Computed values

formula  space group  case  method  frequency ω at which the normalized cumulative κ<sub>L</sub> reaches 50% [cm-1]  frequency ω at which the normalized cumulative κ<sub>L</sub> reaches 90% [cm-1]
monoclinic BaPt<sub>2</sub>S<sub>4</sub>  #11  calculated at 300 K  DFT (r2SCAN)  40  145
trigonal I<sub>6</sub>RuZr  #157  calculated at 600 K  r2SCAN+rVV10  30  73
Sr3UZr2N6  C2/m  at 600 K  DFT (r2SCAN)  74  167
orthorhombic FeLiO<sub>10</sub>Se<sub>4</sub>  #30  calculated at 300 K  r2SCAN+U  47  123
trigonal Ba<sub>3</sub>NiO<sub>9</sub>Sn<sub>2</sub>  #164  calculated at 300 K  r2SCAN+U  61  218
rhombohedral B<sub>6</sub>Ba<sub>7</sub>O<sub>18</sub>Pd  #148  calculated at 600 K  DFT (r2SCAN)  39  113
YI3  R-3  at 300 K  r2SCAN+rVV10  25  61
orthorhombic CuO<sub>2</sub>Sr  #63  calculated at 600 K  DFT (r2SCAN)  66  226
rhombohedral GaO<sub>6</sub>RhZn<sub>3</sub>  #160  calculated at 300 K  DFT (r2SCAN)  88  199
Ti2GaC MAX phase  P63/mmc  at 300 K  DFT (r2SCAN)  68  239
monoclinic AuO<sub>2</sub>Sr  #12  calculated at 300 K  DFT (r2SCAN)  50  160
monoclinic disodium phosphonate (Na<sub>2</sub>HPO<sub>3</sub>)  #14  calculated at 300 K  DFT (r2SCAN)  56  149